Calculated properties

ScPt6Cu (P4/mmm) / r²SCAN+SOC / cell volume (8 atoms): 120.6 Å³
BiInV2O8 (P-3m1) / r2SCAN / volume of the unit cell: 181.0 Å³ / number of formula units Z: 1
CoCr2O5 (P21) / PBE+U / cell volume (16 atoms): 186.9 Å³ / volume per atom: 11.68 Å³
In7P2As4Sb (R3m) / GFN1-xTB (tight binding) / unit cell volume (hexagonal axes, Z = 3): 1193 Å³ / volume per atom: 28.41 Å³
SnCdSe2 (P3m1) / rev-vdW-DF2 / unit-cell volume (Z = 2): 249.5 Å³
ScHfCu2 (P4/mmm) / PBEsol / conventional cell volume (Z = 1): 65.92 Å³
Mn2Co2SiGe (P-6m2) / MACE-MPA-0 (machine-learned potential) / unit-cell volume: 71.76 Å³ / number of atoms in the cell: 6 / volume per atom: 11.96 Å³
HfZr2NbO8 (Pmm2) / PBE / cell volume (Z = 1): 135.1 Å³
GeSb2Te4 (GST124) (R-3m) / PBE / volume of the conventional unit cell (hexagonal axes, 21 atoms): 647.4 Å³
SrZnBiH (P6_3mc) / r2SCAN / unit-cell volume: 183.6 Å³ / number of formula units Z: 2 / volume per atom: 22.95 Å³
Ag2CdTl (Pmm2) / SevenNet-l3i5 (machine-learned potential) / unit-cell volume (Z = 1): 86.80 Å³
In3Ga2P3Bi2 (R3m) / HSE06 / volume of the conventional unit cell (hexagonal axes): 850.7 Å³ / number of formula units Z: 3
Si2Bi2O (I4/mmm) / PET-MAD-S 1.6 (machine-learned potential) / unit cell volume: 305.2 Å³ / number of formula units Z: 2
NaZrO(PO4) (C2/c) / r2SCAN / cell volume: 410.2 Å³ / number of atoms in the cell: 32
PbGe2Te3 (P2_1/m) / PET-OMat-S (machine-learned potential) / cell volume V: 378.4 Å³ / number of formula units Z: 2
HgZn3Te4 (Cm) / PET-OMAD-S (machine-learned potential) / unit cell volume: 473.2 Å³ / number of formula units Z: 2 / volume per atom: 29.57 Å³
Mg3PtGa (P2_1/c) / r2SCAN / unit cell volume (Z = 4): 376.6 Å³
Ta4Mo (I4/mmm) / r2SCAN / unit cell volume: 174.7 Å³ / number of formula units Z: 2 / volume per atom: 17.47 Å³
Li2GeAs2 (C2/c) / r2SCAN / volume of the conventional unit cell: 419.2 Å³ / number of formula units Z: 4
CeNi5 (P6/mmm) / r2SCAN / unit-cell volume (6 atoms): 80.34 Å³
BiScIrO6 (P2_12_12_1) / r²SCAN+rVV10 / volume of the conventional unit cell (Z = 4): 442.1 Å³ / volume per atom: 12.28 Å³
Pt7Cu (Fm-3m) / PET-OMAD-S (machine-learned potential) / volume of the unit cell (32 atoms): 466.8 Å³
WIn2BiO8 (Cmmm) / r2SCAN / unit cell volume: 311.9 Å³ / number of atoms in the cell: 24
Br (R-3m) / LDA / unit-cell volume (hexagonal axes): 180.3 Å³ / number of atoms in the cell: 6